Computed values

## Ge1 Pt1 Zn1 in P42/mmc, tetragonal
GGA-PBEsol results
cell volume: 205.4 Å³
number of atoms in the cell: 12

## Au4In7Cu in P-43m
MS-PBEl results
cell volume (12 atoms): 269.5 Å³

## In3ScN4 in R3m
r²SCAN results
cell volume (hexagonal axes): 367.1 Å³
number of formula units Z: 3
volume per atom: 15.29 Å³

## CuPt-ordered AlGaAs2
GGA-PBEsol results
cell volume (hexagonal axes): 276.0 Å³
number of formula units Z: 3

## Ga1 Ge1 Pt1 in F-43m, cubic
r²SCAN results
cell volume: 212.5 Å³
number of formula units Z: 4

## Ca1 O6 Sc2 Zr1 in I-42m, tetragonal
SevenNet-l3i5 (machine-learned potential) results
cell volume: 249.3 Å³
number of formula units Z: 2

## Pr3Co5Ga in Imma
GGA-PBE results
cell volume: 673.2 Å³
number of formula units Z: 4
volume per atom: 18.70 Å³

## O3 Sr1 Ti1 in Imma, orthorhombic
r2SCAN+D3(BJ) results
cell volume (Z = 4): 236.1 Å³

## N2 Na1 O6 Rb1 in I-42d, tetragonal
r²SCAN results
cell volume: 664.4 Å³
number of formula units Z: 4
volume per atom: 16.61 Å³

## F1 Li1 in I4/mmm, tetragonal
rev-vdW-DF2 results
cell volume: 82.84 Å³
number of atoms in the cell: 8

## NaAlO2 in Pna21
r²SCAN results
cell volume (Z = 4): 196.3 Å³
volume per atom: 12.27 Å³

## YCuAlP in P4/nmm
r2SCAN+rVV10 results
cell volume: 147.7 Å³
number of formula units Z: 2

## Ge1 Hf1 Y1 in P4/nmm, tetragonal
r2SCAN+SOC results
cell volume (Z = 2): 136.8 Å³

## TaZrVN3 in P-6
r²SCAN results
cell volume: 66.28 Å³
number of formula units Z: 1
volume per atom: 11.05 Å³

## Ag1 Cu1 Rb2 Te2 in P-6m2, hexagonal
HSE results
cell volume: 200.4 Å³
number of formula units Z: 1
volume per atom: 33.40 Å³

## Ag2 Ga1 Mg6 in P-3m1, trigonal
SOGGA results
cell volume: 171.7 Å³
number of atoms in the cell: 9
volume per atom: 19.08 Å³

## S2 Ta9 in I4/mmm, tetragonal
r2SCAN+rVV10 results
cell volume (22 atoms): 383.0 Å³

## SnSi2GeO8 in C2
r²SCAN results
cell volume: 362.2 Å³
number of formula units Z: 2

## Fe1 Os1 Te4 in P2/m, monoclinic
r²SCAN results
cell volume: 133.8 Å³
number of atoms in the cell: 6

## Al3 C3 Y1 in R3m, rhombohedral
r2SCANh results
cell volume (hexagonal axes, 63 atoms): 786.9 Å³
volume per atom: 12.49 Å³

## Ho1 I1 O1 in P4/nmm, tetragonal
r²SCAN results
cell volume: 145.1 Å³
number of formula units Z: 2

## Mo1 Re1 S4 in P-6m2, hexagonal
LDA results
cell volume: 98.82 Å³
number of formula units Z: 1
volume per atom: 16.47 Å³

## As1 Ga1 in P63/mmc, hexagonal
r²SCAN results
cell volume (4 atoms): 76.47 Å³

## C8H4N2S2 in P21/c, monoclinic
rVV10 results
cell volume (Z = 2): 367.6 Å³
volume per atom: 11.49 Å³